Crystal	Symmetry	System	Theory	Remark	Result
Mg2GaPN4	Pmn21, No. 31	substitutional dysprosium on the magnesium site, defect formation energy minimized over growth conditions	r²SCAN with HSE06 band edges	further charges may be stable	defect formation energy at the valence band maximum (q = +1) -0.71 eV; defect formation energy at the valence band maximum (q = -1) 6.42 eV
rhombohedral Sb2Te3	R-3m	Sb vacancy, in the growth that favours it most	r²SCAN+rVV10 with HSE06 band edges	-	defect formation energy at the valence band maximum (q = 0) 0.35 eV; defect formation energy at the valence band maximum (q = -1) 0.35 eV; defect formation energy at the valence band maximum (q = -2) 0.35 eV; defect formation energy at the valence band maximum (q = -3) 0.36 eV
Fr2ZrW3O12	C2, No. 5	interstitial oxygen, defect formation energy minimized over growth conditions	r²SCAN with HSE06 band edges	-	defect formation energy at the valence band maximum (q = +3) -1.66 eV; defect formation energy at the valence band maximum (q = +2) -0.65 eV; defect formation energy at the valence band maximum (q = +1) 0.79 eV; defect formation energy at the valence band maximum (q = 0) 2.37 eV; defect formation energy at the valence band maximum (q = -2) 7.42 eV
ordered GaSb0.125As0.875	F-43m, No. 216	substitutional carbon on the antimony site, defect formation energy minimized over growth conditions	r²SCAN with HSE06 band edges	-	defect formation energy at the valence band maximum (q = 0) 1.49 eV; defect formation energy at the valence band maximum (q = -1) 1.52 eV
MgZn2Se3	Cc, No. 9	interstitial hydrogen, defect formation energy minimized over growth conditions	r²SCAN with HSE06 band edges	-	defect formation energy at the valence band maximum (q = +1) 0.61 eV; defect formation energy at the valence band maximum (q = -1) 3.81 eV
Rb4Th2(P2Se6)3	P-1	Rb vacancy, site 2i at 0.3 0.83 0.65, in the growth that favours it most	r²SCAN+rVV10 with HSE06 band edges	further charges may be stable	defect formation energy at the valence band maximum (q = 0) 0.58 eV; defect formation energy at the valence band maximum (q = -1) 1.19 eV
AgBO2	Cc, No. 9	interstitial oxygen, in equilibrium with the host's decomposition products	r²SCAN with HSE06 band edges	further charges may be stable	defect formation energy at the valence band maximum (q = -1) 1.47 eV; defect formation energy at the valence band maximum (q = -2) 3.21 eV
Ta2O3(TeO3)2	P21/c	V on Ta's site, site 4e at 0.37 0.0 0.6, in the growth that favours it most	r²SCAN with HSE06 band edges	-	defect formation energy at the valence band maximum (q = -1) 3.56 eV; defect formation energy at the valence band maximum (q = -2) 6.90 eV
Cu2HgSnTe2Se2	C2	Te vacancy, in the growth that favours it most	r²SCAN+rVV10 with HSE06 band edges	further charges may be stable	defect formation energy at the valence band maximum (q = 0) 1.27 eV
Bi2Ge2S5	P-3m1	S vacancy, site 1a at 0 0 0, in the growth that favours it most	r²SCAN+rVV10 with HSE06 band edges	further charges may be stable; By its imaginary polar vibration the perfect crystal would distort at 0 K, and these numbers are for the undistorted form	defect formation energy at the valence band maximum (q = +2) -1.57 eV; defect formation energy at the valence band maximum (q = +1) -0.59 eV; defect formation energy at the valence band maximum (q = 0) 0.40 eV
La2Si2O7	P1, No. 1	substitutional iron on the lanthanum site, at (0.06, 0.53, 0.48) on Wyckoff site 1a, growth optimized to form this defect	r²SCAN with HSE06 band edges	further charges may be stable	defect formation energy at the valence band maximum (q = -1) 4.39 eV; defect formation energy at the valence band maximum (q = -2) 9.62 eV; defect formation energy at the valence band maximum (q = -3) 15.96 eV
ZnSnF6	R-3, No. 148	tin antisite on the zinc site, defect formation energy minimized over growth conditions	r²SCAN with HSE06 band edges	further charges may be stable	defect formation energy at the valence band maximum (q = +2) -7.55 eV; defect formation energy at the valence band maximum (q = +1) -3.31 eV; defect formation energy at the valence band maximum (q = 0) 0.80 eV
SrTiN2	P4/nmm, No. 129	nitrogen vacancy defect, at (0.75, 0.25, 0) on Wyckoff site 2a, growth optimized to form this defect	r²SCAN with HSE06 band edges	-	defect formation energy at the valence band maximum (q = +3) -2.69 eV; defect formation energy at the valence band maximum (q = +2) -2.14 eV; defect formation energy at the valence band maximum (q = +1) -1.15 eV; defect formation energy at the valence band maximum (q = 0) 0.80 eV
MgCd3Te4	I-42m	Al on Mg's site, in the growth that favours it most	r²SCAN+rVV10 with HSE06 band edges	-	defect formation energy at the valence band maximum (q = +1) -1.10 eV; defect formation energy at the valence band maximum (q = 0) 0.89 eV; defect formation energy at the valence band maximum (q = -1) 3.52 eV
ordered GeSe0.75S0.25	P-1, No. 2	substitutional chromium on the germanium site, 2i site at (0.24, 0.62, 0.62), under the growth conditions most favorable for the defect	r²SCAN+rVV10 with HSE06 band edges	-	defect formation energy at the valence band maximum (q = +1) 1.13 eV; defect formation energy at the valence band maximum (q = 0) 1.37 eV; defect formation energy at the valence band maximum (q = -1) 2.51 eV; defect formation energy at the valence band maximum (q = -2) 4.12 eV
Sr2Al2O5	Ima2, No. 46	substitutional silicon on the aluminum site, 4b (0.25 0.57 0.02), allowed μ_i giving the lowest defect E_form	r²SCAN with HSE06 band edges	-	defect formation energy at the valence band maximum (q = +1) -2.69 eV
BaIn2Se4	Fddd, No. 70	indium antisite on the barium site, at (0.12, 0.12, 0.12) on Wyckoff site 8a, growth optimized to form this defect	r²SCAN+rVV10 with HSE06 band edges	-	defect formation energy at the valence band maximum (q = +1) -0.02 eV; defect formation energy at the valence band maximum (q = 0) 1.01 eV; defect formation energy at the valence band maximum (q = -1) 2.32 eV
BaSnS3	Pnma, No. 62	tin vacancy defect, defect formation energy minimized over growth conditions	r²SCAN+rVV10 with HSE06 band edges	-	defect formation energy at the valence band maximum (q = +2) -0.10 eV; defect formation energy at the valence band maximum (q = 0) 1.63 eV; defect formation energy at the valence band maximum (q = -1) 3.38 eV; defect formation energy at the valence band maximum (q = -2) 4.61 eV; defect formation energy at the valence band maximum (q = -3) 7.03 eV; defect formation energy at the valence band maximum (q = -4) 8.63 eV
ordered BeSn0.5Ge0.5P2	I-4, No. 82	substitutional aluminum on the tin site, defect formation energy minimized over growth conditions	r²SCAN with HSE06 band edges	-	defect formation energy at the valence band maximum (q = 0) 0.81 eV; defect formation energy at the valence band maximum (q = -1) 0.85 eV
CdGa4As4S	R3m, No. 160	substitutional silicon on the gallium site, at (0, 0, 0.4) on Wyckoff site 3a, growth optimized to form this defect	r²SCAN with HSE06 band edges	-	defect formation energy at the valence band maximum (q = +1) -0.56 eV; defect formation energy at the valence band maximum (q = 0) 0.67 eV
Sn(PF6)F	P1	S on F's site, site 1a at 0.03 0.95 0.43, in the growth that favours it most	r²SCAN+rVV10 with HSE06 band edges	further charges may be stable	defect formation energy at the valence band maximum (q = +1) 0.38 eV; defect formation energy at the valence band maximum (q = 0) 2.22 eV; defect formation energy at the valence band maximum (q = -1) 4.61 eV
K2LiGaF6	Fm-3m, No. 225	interstitial hydrogen, defect formation energy minimized over growth conditions	r²SCAN with HSE06 band edges	-	defect formation energy at the valence band maximum (q = +1) -3.04 eV; defect formation energy at the valence band maximum (q = -1) 9.82 eV
Zn4BeS5	I-4m2, No. 119	substitutional lithium on the beryllium site, defect formation energy minimized over growth conditions	r²SCAN with HSE06 band edges	further charges may be stable	defect formation energy at the valence band maximum (q = +1) 1.22 eV; defect formation energy at the valence band maximum (q = 0) 0.96 eV; defect formation energy at the valence band maximum (q = -1) 1.18 eV
stannite Cu2HgGeS4	-	mercury antisite on the copper site, defect formation energy minimized over growth conditions	r²SCAN with HSE06 band edges	further charges may be stable	defect formation energy at the valence band maximum (q = +1) -0.19 eV; defect formation energy at the valence band maximum (q = 0) 0.88 eV